Ru13Ir14 (space group Fm-3m)
functional: r2SCAN meta-GGA
enthalpy of formation: -0.01 eV/atom

Bi₂GeTe₄ (space group R3m, rhombohedral)
functional: r2SCAN+D4
sliding barrier ΔE_slide: 2.42 meV/Å^2
interlayer slip barrier (harder-to-shear interface if there are two): 2.42 meV/Å^2

Rh₃YbB₂ (space group P6/mmm, hexagonal)
functional: r2SCAN meta-GGA
modulus of rigidity: 113 GPa
modulus of elasticity: 288 GPa
ν: 0.28
mass density: 10.7 g/cc
bulk modulus −V(∂P/∂V): 215 GPa
Ranganathan–Ostoja-Starzewski anisotropy index: 0.04

BiSnO2F (space group P21/m)
functional: r2SCAN meta-GGA
density of states effective mass for electrons: 1.1 m_e
effective density of states in the conduction band at 300 K: 2.8e+19 cm^-3
energy offset of the second conduction band from the first: 0.84 eV
hole effective mass: 1.4 m_e
density of states effective mass of holes: 1.6 m_e
valence-band effective DOS at 300 K: 4.9e+19 cm^-3

CoK₂H₅ (space group P4/mmm, tetragonal)
functional: r2SCAN meta-GGA
average electron effective mass: 0.81 m_e

ZnDyRbTe₃ (space group Cmcm, orthorhombic)
functional: r2SCAN+rVV10 shifted to the HSE06 gap
n (E ∥ a, λ = 589 nm): 2.98
refractive index along the b axis at 589 nm: 2.66
index of refraction for c-polarized light (589 nm): 2.89

WAlGaO₆ (space group P3̄1c, trigonal)
functional: r2SCAN meta-GGA
average electron effective mass: 1.15 m_e

ZrTl₃K₃O₈ (space group R3̄m, rhombohedral)
functional: r2SCAN meta-GGA
m* of holes parallel to the (001) plane: 1.6 m_e
hole effective mass along c: 5.6 m_e

TmZn12 (space group I4/mmm)
functional: r2SCAN meta-GGA
temperature coefficient of resistance (TCR) at 300 K: 0.35 % per K
resistivity ρ at T = 77 K: 1.9 μΩ-cm
8 nm wire resistivity at 300 K along the best of three axes: 15 μΩ-cm
current-weighted average electron MFP ⟨ℓ⟩ at 300 K: 16 nm
Drude relaxation time at 300 K: 14 fs
electron thermal conductivity ke at 300 K (WF law): 73 W/mK

SrY₂O₄ (strontium yttrium oxide) (space group Cmcm, orthorhombic), Sr_Y defect
functional: r2SCAN with HSE06 band edges
remark: further charges may be stable
E_ZPL (electron capture, initial charge 0): 3.62 eV
dFC (electron capture, initial charge state 0): 1.00 eV
average phonon energy for electron capture in charge state 0: 46 meV
Huang–Rhys factor (lower bound) for electron capture in the 0 charge state: 21.4
classical energy barrier to non-radiative electron capture by the defect in charge state 0: 1.73 eV
luminescence peak if a centre of charge 0 captures an electron radiatively: 2.63 eV

As₂S₃ (arsenic trisulfide) (space group P1̄, triclinic)
functional: HSE06 hybrid DFT
calculated Eg (monolayer): 3.26 eV

non-crystalline HfO₂-La₂O₃ (molar ratio 69.3:30.7)
functional: r2SCAN with HSE06's shift
remark: a learned potential made the glass
calculated optical band gap (Tauc): 5.413 eV
refractive index at 633 nm: 2.049